When Li8LuScTi4Te13 (space group P3m1) is calculated with r²SCAN (remark: the magnetic order is undecided), the net moment is 4.01 μB per formula unit.

When Pd<sub>4</sub>Nb<sub>5</sub>P<sub>4</sub> (space group #87) is calculated with GGA-PBEsol, the net moment per formula unit is 0.00 μB.

We ran r²SCAN on Li<sub>2</sub>NaBO<sub>3</sub> (space group #44) and found that its magnetic moment per formula unit is 0.00 μB.

When scheelite-type CaMoO4 (space group I41/a) is calculated with r2SCAN+rVV10, the net magnetic moment is 0.00 μB per formula unit.

We ran GGA-PBE on CuNi<sub>2</sub>Mn (space group #65) (remark: not the ground state; doubtful) and found that its magnetic moment per formula unit is 3.78 μB.

We ran r²SCAN on Bi<sub>4</sub>Pt<sub>4</sub>GdLa<sub>3</sub> (space group #215) (remark: another spin order may be lower) and found that its net magnetic moment is 7.03 μB per formula unit.

When Ba2PtZnC6 (space group P-6m2) is calculated with r2SCAN+rVV10, the magnetic moment is 0.00 μB/formula unit.

When Fe<sub>3</sub>Mn (space group #59) is calculated with mTASK (remark: another spin order may be lower), the net moment is 11.70 μB per formula unit.

When Heusler InMnNi<sub>2</sub> is calculated with r²SCAN, the magnetic moment per formula unit is 4.8 μB.

We ran r²SCAN on V<sub>2</sub>CuSrO<sub>7</sub> (space group #62) and found that its total magnetic moment per formula unit is 1.00 μB.

When Mn<sub>3</sub>Si (trimanganese silicide) (space group #225) is calculated with r2SCAN-L, the net magnetic moment is 2.97 μB/formula unit.

When Ga<sub>2</sub>CoHf<sub>6</sub> (space group #189) is calculated with r²SCAN (remark: the magnetic order is undecided), the total magnetic moment per formula unit is 0.4 μB.

When P<sub>2</sub>O<sub>2</sub>F<sub>4</sub> (space group #11) is calculated with r2SCAN+D4, the total spin moment per formula unit is 0.00 μB.

We ran r²SCAN on Be<sub>27</sub>PoS<sub>26</sub> (space group #216) and found that its magnetic moment is 0.00 μB/formula unit.

We ran r²SCAN on AlIn<sub>3</sub>O<sub>6</sub> (space group #148) and found that its magnetic moment is 0.00 μB per formula unit.

We ran r2SCAN+rVV10 on N<sub>2</sub>H<sub>8</sub>ReI<sub>6</sub> (space group #225) and found that its net moment is 0.00 μB/formula unit.